Calculated properties

crystal & space group & system & method & result \\
\hline
Ta$_2$Al$_4$C$_5$ & R$\bar{3}$m, no. 166 & - & r2SCAN & bulk elastic modulus 223 GPa \\
delafossite YCuO$_2$ & R$\bar{3}$m, no. 166 & 300 K & r2SCAN & cubic anharmonicity of the forces at classical thermal amplitudes as a percentage of the harmonic term 19; Γ$_{4ph}$ as a percentage of Γ$_{total}$ for heat-carrying phonons 14; percentage of lattice thermal conductivity from wave-like tunnelling 0.00 \\
K$_2$Ag & I4/mcm, no. 140 & spin polarization neglected & r2SCAN & formation energy 0.1 eV atom⁻¹ \\
Nb$_6$Cr$_5$Al & Immm, no. 71 & - & r2SCAN & stiffness coefficient c$_{11}$ 240 GPa; stiffness coefficient c$_{22}$ 267 GPa; stiffness coefficient c$_{33}$ 241 GPa \\
CsNiO$_2$ & Pbca, no. 61 & - & r2SCAN+U & total magnetic moment per atom 0.0 μB/atom \\
MgZrPtAg & F-43m & - & r2SCAN & lightness in the CIE L*a*b* color space 75; CIELAB a* (+ red, − green) -1; b* coordinate in CIELAB colour space 5; C* (CIELAB color) 5 \\
NaCaClBr$_2$ & Cmcm, no. 63 & (100)-oriented surface, 4.1 Å thick film & r2SCAN & γ$_{surf}$ 0.3 J/m² \\
Nb$_2$Os$_3$Sn$_2$ & R3m, no. 160 & - & LDA & formation energy -0.1 eV atom⁻¹ \\
SrGe3S4 & Pm & electrons & HSE06 + spin-orbit coupling & thermoelectric power (TEP) at room temperature with doping of 1e+18 per cubic centimetre -421 uV/K; thermoelectric power (TEP) at room temperature with doping of 1e+19 per cubic centimetre -227 uV/K; thermoelectric power (TEP) at room temperature with doping of 1e+20 per cubic centimetre -58 uV/K \\
AlSnN & R$\bar{3}$m, no. 166 & - & r2SCAN+rVV10 & total magnetic moment per atom 0.0 μB/atom \\
Mg$_4$NiCu & P4/mcc, no. 124 & - & r2SCAN & absorption cross section per particle volume (C$_{abs}$/V) for a small sphere immersed in water, 400 to 700 nm 15 μm²/μm³; absorption cross section per particle volume (C$_{abs}$/V) for a small sphere immersed in water, 700 to 1350 nm 2.9 μm²/μm³ \\
Ti$_5$Ta$_5$Mo$_2$ & C2/m, no. 12 & - & r2SCAN & calculated band gap E$_g$ 0.0 eV \\
RbBa$_2$BiO$_5$ & Immm, no. 71 & - & r2SCAN & electron DOS effective mass 0.91 m_e; effective density of states in the conduction band at room temperature 2.2e+19 cm⁻³; splitting between the lowest and second-lowest conduction bands 2.63 eV; hole mass 3.8 m_e; effective hole mass for density of states calculations 6.0 m_e; valence band effective density of states N$_v$ at room temperature 3.7e+20 cm⁻³ \\
CaCrB$_3$O$_7$ & Cmme, no. 67 & 300 K & r2SCAN+U & cutoff frequency for 50% of the phonon heat transport in 100 nm grains 182 cm^-1; cutoff frequency for 90% of the phonon heat transport in 100 nm grains 520 cm^-1 \\
CrAsSe & Pca2$_1$, no. 29 & - & r2SCAN & distance to the convex hull 31 meV atom⁻¹; E$_{coh}$ 3.49 eV atom⁻¹; calculated density 5.96 g/cm3 \\
α-MgSO$_4$ & - & F$_{\mathrm{O}}$ center, crystallographic site 8f, atomic coordinates (0, 0.25, 0.06) & r2SCAN with HSE06 band edges & number of unpaired electrons (q = +1) 0.00; number of unpaired electrons (q = 0) 1; number of unpaired electrons (q = -1) 0.00 \\